{"compound": "amorphous Si37Sb20Te43", "method": "r2SCAN+rVV10", "remark": "a learned potential made the glass", "vibrational entropy at 300 K [k_B per atom]": 4.70, "zero-point energy per atom [meV per atom]": 32.7}
{"compound": "amorphous Si0.6Sr0.24Ca0.16O1.6", "method": "r2SCAN+rVV10", "remark": "a learned potential made the glass", "vibrational entropy at 300 K [k_B per atom]": 2.15, "zero-point energy per atom [meV per atom]": 87.2}
{"compound": "amorphous Co0.53Fe0.27Zr0.14Si0.06", "method": "r2SCAN meta-GGA", "remark": "a learned potential made the glass; some cells are partly ordered", "vibrational entropy at 300 K [k_B per atom]": 3.67, "zero-point energy per atom [meV per atom]": 35.6}
{"compound": "amorphous Hf0.6Al0.2Zr0.14Si0.06O1.9", "method": "r2SCAN+rVV10", "remark": "a learned potential made the glass", "vibrational entropy at 300 K [k_B per atom]": 2.21, "zero-point energy per atom [meV per atom]": 74.0}
{"compound": "amorphous Si0.62Ca0.38O1.62", "method": "r2SCAN+rVV10", "remark": "a learned potential made the glass", "vibrational entropy at 300 K [k_B per atom]": 1.98, "zero-point energy per atom [meV per atom]": 90.0}
{"compound": "amorphous Co56Zr17B15Fe12", "method": "r2SCAN meta-GGA", "remark": "a learned potential made the glass", "vibrational entropy at 300 K [k_B per atom]": 3.34, "zero-point energy per atom [meV per atom]": 43.4}
{"compound": "amorphous As0.23S0.77", "method": "r2SCAN+rVV10", "remark": "a learned potential made the glass", "vibrational entropy at 300 K [k_B per atom]": 4.03, "zero-point energy per atom [meV per atom]": 40.0}
{"compound": "amorphous Hf0.71Al0.22Ti0.07O1.89", "method": "r2SCAN+rVV10", "remark": "a learned potential made the glass", "vibrational entropy at 300 K [k_B per atom]": 2.26, "zero-point energy per atom [meV per atom]": 72.6}
{"compound": "amorphous Ge0.24Si0.26Te0.26Se0.24", "method": "r2SCAN+rVV10", "remark": "a learned potential made the glass", "vibrational entropy at 300 K [k_B per atom]": 4.49, "zero-point energy per atom [meV per atom]": 33.5}
{"compound": "amorphous Al0.64Si0.29Mg0.07O1.61", "method": "r2SCAN+rVV10", "remark": "a learned potential made the glass", "vibrational entropy at 300 K [k_B per atom]": 1.64, "zero-point energy per atom [meV per atom]": 94.5}
{"compound": "amorphous Al0.85Y0.15O1.5", "method": "r2SCAN+rVV10", "remark": "a learned potential made the glass", "vibrational entropy at 300 K [k_B per atom]": 1.72, "zero-point energy per atom [meV per atom]": 86.7}
{"compound": "amorphous Si0.45Al0.41Zr0.14O1.795", "method": "r2SCAN+rVV10", "remark": "a learned potential made the glass", "vibrational entropy at 300 K [k_B per atom]": 1.76, "zero-point energy per atom [meV per atom]": 94.1}
{"compound": "amorphous Co0.55Zr0.15B0.05P0.25", "method": "r2SCAN meta-GGA", "remark": "a learned potential made the glass", "vibrational entropy at 300 K [k_B per atom]": 3.21, "zero-point energy per atom [meV per atom]": 44.4}
{"compound": "amorphous Ge0.22Sb0.36S0.42", "method": "r2SCAN+rVV10", "remark": "a learned potential made the glass", "vibrational entropy at 300 K [k_B per atom]": 4.50, "zero-point energy per atom [meV per atom]": 31.4}
{"compound": "amorphous Zr0.78P0.22", "method": "r2SCAN meta-GGA", "remark": "a learned potential made the glass", "vibrational entropy at 300 K [k_B per atom]": 4.02, "zero-point energy per atom [meV per atom]": 32.4}
{"compound": "amorphous Ti0.71Nb0.29O2.145", "method": "r2SCAN+rVV10", "remark": "a learned potential made the glass", "vibrational entropy at 300 K [k_B per atom]": 2.14, "zero-point energy per atom [meV per atom]": 73.8}
{"compound": "amorphous Al0.53Ge0.36Sr0.11O1.625", "method": "r2SCAN+rVV10", "remark": "a learned potential made the glass", "vibrational entropy at 300 K [k_B per atom]": 2.00, "zero-point energy per atom [meV per atom]": 82.5}
{"compound": "amorphous Ta0.5Y0.5O2", "method": "r2SCAN+rVV10", "remark": "a learned potential made the glass", "vibrational entropy at 300 K [k_B per atom]": 2.49, "zero-point energy per atom [meV per atom]": 67.1}
{"compound": "amorphous Fe0.73Al0.18Ta0.09", "method": "r2SCAN meta-GGA", "remark": "a learned potential made the glass; some cells are partly ordered", "vibrational entropy at 300 K [k_B per atom]": 3.54, "zero-point energy per atom [meV per atom]": 38.3}
{"compound": "amorphous Hf0.55Si0.34Al0.11O1.945", "method": "r2SCAN+rVV10", "remark": "a learned potential made the glass", "vibrational entropy at 300 K [k_B per atom]": 2.12, "zero-point energy per atom [meV per atom]": 82.3}
{"compound": "amorphous Ge–Si–Se (50 at.% Ge, 20 at.% Si and 30 at.% Se)", "method": "r2SCAN+rVV10", "remark": "a learned potential made the glass", "vibrational entropy at 300 K [k_B per atom]": 4.04, "zero-point energy per atom [meV per atom]": 35.8}
{"compound": "amorphous Co0.62Cr0.2Si0.18", "method": "r2SCAN meta-GGA", "remark": "a learned potential made the glass; some cells are partly ordered", "vibrational entropy at 300 K [k_B per atom]": 3.33, "zero-point energy per atom [meV per atom]": 40.6}
{"compound": "amorphous Sn69Si23In8 oxide", "method": "r2SCAN+rVV10", "remark": "a learned potential made the glass", "vibrational entropy at 300 K [k_B per atom]": 2.26, "zero-point energy per atom [meV per atom]": 76.3}
{"compound": "amorphous Sn0.38In0.32Si0.3O1.84", "method": "r2SCAN+rVV10", "remark": "a learned potential made the glass", "vibrational entropy at 300 K [k_B per atom]": 2.27, "zero-point energy per atom [meV per atom]": 77.3}